Calculated properties

- Pr2Co12P7 in P-6: DFT (r2SCAN) energy above the convex hull 12 meV/atom, total DOS at the Fermi energy 0.39 per eV per atom, unrenormalised electronic heat capacity coefficient 19.5 mJ/(mol K²), crystallographic density Dx 7.72 g/cm³, total moment (4f moments not included) 9.42 μB per formula unit
- Ca2AuGa12 in P4/mmm: DFT (r2SCAN) energy above the convex hull 12 meV/atom, atomisation energy per atom 3.10 eV atom⁻¹, total DOS at the Fermi energy 0.17 per eV per atom, unrenormalised electronic heat capacity coefficient 6.1 mJ/(mol K²), crystallographic density Dx 6.28 g/cm³, energy of formation including the spin-orbit interaction -0.327 eV atom⁻¹
- Nb2Mn3Ru in P6_3/mmc: DFT (r2SCAN) energy above the convex hull 0.0 meV/atom, atomisation energy per atom 4.96 eV atom⁻¹, total DOS at the Fermi energy 0.81 per eV per atom, unrenormalised electronic heat capacity coefficient 11.40 mJ/(mol K²), crystallographic density Dx 8.46 g/cm³
- Sn2BiSb in R-3m: r2SCAN+rVV10 energy above the convex hull 40 meV/atom, atomisation energy per atom 3.04 eV atom⁻¹, total DOS at the Fermi energy 0.43 per eV per atom, unrenormalised electronic heat capacity coefficient 4.08 mJ/(mol K²), crystallographic density Dx 7.96 g/cm³, energy of formation including the spin-orbit interaction 0.033 eV atom⁻¹
- ScZr2Ti2 in P4/mbm: DFT (r2SCAN) energy above the convex hull 92 meV/atom, atomisation energy per atom 4.87 eV atom⁻¹, total DOS at the Fermi energy 1.20 per eV per atom, unrenormalised electronic heat capacity coefficient 14.15 mJ/(mol K²), crystallographic density Dx 5.03 g/cm³
- CaCo3Ga2 in P6/mmm: DFT (r2SCAN) energy above the convex hull 123 meV/atom, atomisation energy per atom 3.83 eV atom⁻¹, total DOS at the Fermi energy 0.46 per eV per atom, unrenormalised electronic heat capacity coefficient 6.54 mJ/(mol K²), crystallographic density Dx 6.51 g/cm³
- La3Ir2Pd2Ge4 in Immm: DFT (r2SCAN) energy above the convex hull 0.0 meV/atom, atomisation energy per atom 5.50 eV atom⁻¹, total DOS at the Fermi energy 0.57 per eV per atom, unrenormalised electronic heat capacity coefficient 14.7 mJ/(mol K²), crystallographic density Dx 9.44 g/cm³, energy of formation including the spin-orbit interaction -0.969 eV atom⁻¹
- CuAuZn5 in Imma: DFT (r2SCAN) energy above the convex hull 50 meV/atom, atomisation energy per atom 2.20 eV atom⁻¹, total DOS at the Fermi energy 0.21 per eV per atom, unrenormalised electronic heat capacity coefficient 3.50 mJ/(mol K²), crystallographic density Dx 9.36 g/cm³, energy of formation including the spin-orbit interaction -0.108 eV atom⁻¹